With PBE+D3(BJ), we obtain for WMoS2Te2 [P3m1] a unit cell volume of 122.0 Å³ and a number of formula units Z of 1.
Calculations on PdZnIn [Pnma] with r2SCAN+rVV10 yield a unit cell volume (12 atoms) of 200.8 Å³.
Calculations on Cd2ZnS2Te [P3m1] with Stillinger-Weber (force field) yield a unit cell volume (Z = 1) of 154.4 Å³.
With r2SCAN, we obtain for HfZn2Ga2 [Cmcm] a unit cell volume (Z = 4) of 320.7 Å³ and a volume per atom of 16.03 Å³.
Calculations on CdP4 [P21/c] with r2SCAN yield a unit cell volume of 206.9 Å³ and a number of atoms in the cell of 10.
Calculations on Bi2OS2 [P4/nmm] with optB86b-vdW yield a unit cell volume (Z = 2) of 219.1 Å³.
Calculations on Ag2GaTe3 [Cc] with r2SCAN yield a unit cell volume of 738.2 Å³, a number of atoms in the cell of 24 and a volume per atom of 30.76 Å³.
Calculations on MgAg2Zn2 [C2/m] with r2SCAN yield a unit cell volume (10 atoms) of 161.8 Å³.
Calculations on HfPd2Au6 [C2/m] with r2SCAN yield a unit cell volume (18 atoms) of 308.3 Å³.
With HSE06, we obtain for CsZnSF [Cmcm] a unit cell volume of 393.1 Å³ and a number of atoms in the cell of 16.
With r2SCAN+rVV10, we obtain for LiPtZn2 [Fm-3m] a unit cell volume (Z = 4) of 217.1 Å³.
With r2SCAN, we obtain for Zr6CoGa2 [P-62m] a unit cell volume (9 atoms) of 178.5 Å³.
With r2SCAN, we obtain for AgMgAuO4 [Imma] a unit cell volume of 393.1 Å³, a number of atoms in the cell of 28 and a volume per atom of 14.04 Å³.
Calculations on TlPb2Te2Br [Immm] with r2SCAN yield a unit cell volume (Z = 2) of 432.8 Å³ and a volume per atom of 36.07 Å³.
With r2SCAN, we obtain for Sc2SeS [P6_3/mmc] a unit cell volume of 151.3 Å³ and a number of formula units Z of 2.
Calculations on Hf4InC2Se [P-6m2] with PET-OMAD-S (machine-learned potential) yield a unit cell volume of 130.8 Å³, a number of formula units Z of 1 and a volume per atom of 16.35 Å³.